Computed values

We ran r2SCAN+rVV10 on NiFeTe (P-3m1) and found that its monolayer thickness t (top to bottom atomic plane) is 4.55 Å, its layer strain upon isolation from the bulk is 0.0 %, its d$_{interlayer}$ (bulk) is 7.66 Å and its shortest distance between atoms in adjacent layers is 3.86 Å.